Formula	Symmetry	Case	Functional	Remark	Result
KPb2C2O6F	P63/mmc	freestanding sheet, 2L	rVV10	-	cleavage energy 0.67 J m-2
Bi6AuO12	R-3	-	r2SCAN meta-GGA	-	on-site magnetic moment m_Au 0.06 Bohr magnetons
W3O8	Pbam	-	r2SCAN+U	-	density 8.07 g cm⁻³; formation energy with respect to competing phases 25 meV/atom; total density of states (TDOS) at E_F 0.07 per eV per atom
BaAu2P4(001) on top of cubic zirconia(110)	-	-	r2SCAN+rVV10	-	ideal work of separation 1.12 J m-2; shortest distance across the interface 1.57 angstrom; interface dipole 1.59 eV
NbNiPt5	P4/mmm	-	r2SCAN meta-GGA	-	bandwidth of spin-wave excitations 159 meV
RuSi4P4	P1	-	r2SCAN with spin–orbit coupling	-	number density of carriers of each sign without doping at 900 K 7.5e+15 cm^-3
K4(O2)3 (potassium sesquioxide)	Cc	-	r2SCAN meta-GGA	-	calculated VBM–CBM gap 0.00 eV
Ni(O2)2F2(100) surface	Pca21	top layer O, then O and O	r2SCAN+rVV10	-	outward shift δz of outer O atoms with respect to mid-slab 0.03 angstrom
Zr4Ir2Co	R-3m	-	DFT (PBEsol)	-	E_f -0.58 eV per atom
BiGe5Te4	I4/mmm	-	r2SCAN+rVV10	-	product of resistivity and electron mean free path along the least favourable axis 32.6 ×10⁻¹⁶ Ω m²
VPdAu2	P21/m	-	r2SCAN meta-GGA	-	44 component of the elastic stiffness tensor in Voigt notation 75.4 GPa; 55 component of the elastic stiffness tensor in Voigt notation 41.3 GPa; 66 component of the elastic stiffness tensor in Voigt notation 82.2 GPa; 15 component of the elastic stiffness tensor in Voigt notation -1.3 GPa; 25 component of the elastic stiffness tensor in Voigt notation -3.2 GPa; 35 component of the elastic stiffness tensor in Voigt notation 0.7 GPa
RbAgTeCl6	P312	-	r2SCAN+rVV10	-	ΔE_hull 55 meV/atom; energy of cohesion 2.69 eV per atom; density 3.11 g cm⁻³; spin-orbit-corrected formation energy per atom -1.089 eV per atom
Zr2NbRu3	Cmmm	-	r2SCAN meta-GGA	-	unscreened Drude plasma energy 4.67 eV; smallest principal value of unscreened ħω_p 3.86 eV; ħω of the lowest plasmon 11.59 eV; α_s (opaque sample) 42 %; luminous transmittance of a 10 nm thick film 17 %; hyperbolic bandwidth 0.00 eV
fluorite-type CoSi2	Fm-3m	at 600 K	r2SCAN meta-GGA	-	size of cubic forces relative to harmonic forces in per cent for classical thermal motion 24; 100 × τ_4ph⁻¹/τ_total⁻¹ for heat-carrying modes 10; 100 × κ_C/(κ_P + κ_C) 3
orthorhombic beryllium silicon nitride	Pna21	-	BEEF-vdW	-	elastic stiffness coefficient c33 508 GPa; elastic stiffness coefficient c44 157 GPa; elastic stiffness coefficient c66 186 GPa
Al3PAsSb	P3m1	-	DFT (PBEsol)	-	cell volume per atom 24.0 A^3/atom
RbSbTeO6	P312	Sb-121 Mossbauer data	r2SCAN meta-GGA	-	Sb IS vs. InSb 7.79 mm/s; antimony nuclear quadrupole coupling e²Qq -2.07 mm/s; antimony electric field gradient (V_zz) 4.73 ×10²¹ V/m²; Sb quadrupolar asymmetry parameter η_Q 0.00
YbIr3B2	P6/mmm	-	r2SCAN meta-GGA	-	density 16.1 g cm⁻³
Ba4Zn3Ga2	C2/m	-	r2SCAN meta-GGA	-	bulk modulus 24.3 GPa
InAl7N8	Cm	at 600 K	r2SCAN meta-GGA	-	median phonon mean free path for heat conduction 120 nm; median v_g (heat carriers) 4.6 km s⁻¹; median phonon lifetime (heat-carrying modes) 29 ps
Ca4TeSe3	R-3m	-	diffusion Monte Carlo on cohesion (with LDA's fixed nodes, against r2SCAN+rVV10)	-	ΔE_coh (DMC − DFT) -0.20 eV per atom
Ba2BiInS5	Cmc21	-	r2SCAN with spin–orbit coupling	-	intrinsic thermopower at 900 K with a scattering rate proportional to the density of states -341 uV/K
Eu2FeH6	Fm-3m	-	PBEsol+SOC	-	largest on-site spin moment 6.508 Bohr magnetons; maximum absolute site-resolved orbital moment m_orb 0.391 Bohr magnetons
Mn3Se4	Fd-3m	-	DFT-LDA	not the ground state; doubtful: the result may owe much to the strain of another method's geometry	net magnetic moment μ 1.86 μB/atom
δ-gadolinium disilicate(210) surface	Pnma	top layer O, then O, from the bulk band edges	r2SCAN meta-GGA	-	surface ionization potential (IP) 7.88 eV
Sr4Al6O12S	I-43m	Sn incorporated on the Al sublattice (SnAl), on 1 of 12 sublattice sites	r2SCAN+D3(BJ)	-	net spin magnetization integrated over the cell 1 Bohr magnetons; largest on-site spin moment 0.125 Bohr magnetons
Lu2AsBi	R-3m	lattice fixed to that of La2AsBi	MACE-MPA-0 (machine-learned potential)	-	lowest Γ-point phonon frequency excluding acoustic modes (imaginary reported as negative) 48.93 1/cm
Ni3AuAs8	R-3	-	r2SCAN meta-GGA	-	G-modulus 73.5 GPa; E 183 GPa; Poisson's ratio (μ) 0.25; density 8.01 g cm⁻³; bulk modulus 121 GPa; universal anisotropy 0.48
Y3RhZn2	P4/mmm	-	DFT (PBEsol)	-	intrinsic resistivity at 300 K 33.5 uOhm cm
K4HfS4	P-1	-	r2SCAN+rVV10	-	minimum Hf–S interatomic distance 2.37 angstrom; minimum K–S interatomic distance 3.05 angstrom
Co2AlO4	Imma	-	r2SCAN+U	-	G-modulus 94.3 GPa; E 246 GPa; Poisson's ratio (μ) 0.31; density 5.23 g cm⁻³; bulk modulus 212 GPa; universal anisotropy 0.62
MgPd2Ga	P63/mmc	-	r2SCAN meta-GGA	-	intrinsic resistivity at 300 K 9.8 uOhm cm